[r2SCAN+rVV10 with HSE06 band edges] YbPd(110) on top of PbS(110) (remark: this method failed a lab check: a barrier's change between two metals on one substrate): barrier height Φ_Bp = 0.69 eV
[r2SCAN] FeNiPd in #107: ħω_p = 6.50 eV, RMS Fermi velocity = 5.65 ×10⁵ m/s, electrical resistivity times electron MFP = 7.82 ×10⁻¹⁶ Ω m², minimum plasma energy ħω_p = 5.72 eV, max. plasma freq. = 6.85 eV, electrical resistivity times electron mean free path (ρ·λ) for transport along the best axis = 6.31 ×10⁻¹⁶ Ω m²
[HSE06] Hg2MnCl6 in C2/m: calculated minimum direct band gap = 3.10 eV, calculated band gap including spin-orbit coupling = 3.10 eV
[r2SCAN with HSE06 band edges] Nd10S19 in #86, P_{S} center, Wyckoff site 8g, x = 0.08, y = 0.61, z = 0.75, growth conditions minimizing the defect's E_form (remark: further charges may be stable): defect formation enthalpy with the Fermi energy at midgap = 1.40 eV
[r2SCAN+rVV10] Si64B36 glass (at.%, ρ = 2.189 g/cm³) (remark: a learned potential made the glass): modulus of elasticity in tension = 127.999 GPa, mean coordination number = 4.480, mean bond length = 2.134 Å, energy of formation = 0.322 eV atom⁻¹, pressure P = -4.202 GPa
[r2SCAN+rVV10] ZnGa2O4(110)/InP(110) stack: interface separation energy = 1.22 J m-2, minimum atom–atom distance between film and substrate = 2.20 Å, interface dipole Δ = 0.559 eV
[r2SCAN] Bi4V2O11 in #8: stiffness coefficient c46 = -10.1 GPa
[r2SCAN] Mg3Cu2Zn in #123: stiffness coefficient c11 = 90.5 GPa, stiffness coefficient c12 = 59.4 GPa, stiffness coefficient c13 = 61.5 GPa, stiffness coefficient c33 = 82.3 GPa, stiffness coefficient c44 = 68.4 GPa, stiffness coefficient c66 = 66.9 GPa